DFT results

At the r²SCAN+SOC level, CrHfAs2 [P-3m1] (+2% biaxial strain in the (0001) plane, other dimensions held) shows a calculated band gap of 0.00 eV.